PET-OMat-S (machine-learned potential) gives Y2IrAuC (space group P4/mmm) a conventional cell volume of 97.11 Å³, a number of atoms in the cell of 5 and a volume per atom of 19.42 Å³.
r²SCAN gives orthorhombic Ag5Zn (space group Pmmm) a conventional cell volume of 100.6 Å³, a number of atoms in the cell of 6 and a volume per atom of 16.77 Å³.
r²SCAN gives rhombohedral Al2CdSe4 (space group R-3m) a conventional cell volume (hexagonal axes, Z = 3) of 536.1 Å³.
PBEsol predicts that trigonal Mo3Ta4W2 (space group P-3m1) has a conventional cell volume (Z = 1) of 146.7 Å³.
r²SCAN gives ThCr2Si2-type Ir2Si2Y a conventional cell volume (10 atoms) of 163.9 Å³.
r²SCAN predicts that orthorhombic As2NbNi (space group Pnma) has a conventional cell volume (Z = 4) of 247.0 Å³.
PBEsol gives hexagonal Al3As3Mn6Ta (space group P-6m2) a conventional cell volume (Z = 1) of 175.5 Å³ and a volume per atom of 13.50 Å³.
PET-OMAD-S+D3(BJ) (machine-learned potential) gives HfZrO4 (space group Cmmm) a conventional cell volume of 148.5 Å³ and a number of atoms in the cell of 12.
BEEF-vdW gives monoclinic BrPoRh (space group C2/m) a conventional cell volume (Z = 4) of 341.5 Å³ and a volume per atom of 28.46 Å³.
MS-B86bl predicts that hexagonal B3Ni2 (space group P63/mmc) has a conventional cell volume (Z = 2) of 83.08 Å³ and a volume per atom of 8.308 Å³.
PBEsol predicts that trigonal Au3Mg2 (space group P-3m1) has a conventional cell volume of 97.92 Å³ and a number of atoms in the cell of 5.
PET-OMat-S (machine-learned potential) gives tetragonal Al3AsSb2 (space group I-4m2) a conventional cell volume of 334.6 Å³ and a number of atoms in the cell of 12.
PBEsol predicts that SrCd2PSb (space group P3m1) has a conventional cell volume (Z = 1) of 131.8 Å³ and a volume per atom of 26.36 Å³.
r²SCAN predicts that Sc2CoRu (space group P4/mmm) has a conventional cell volume of 63.92 Å³ and a number of atoms in the cell of 4.
r²SCAN predicts that trigonal Al3As2GaP2 (space group P3m1) has a conventional cell volume of 173.1 Å³ and a number of formula units Z of 1.
HSE06 gives BeCd4SSe4 (space group R3m) a conventional cell volume (hexagonal axes, Z = 3) of 775.3 Å³.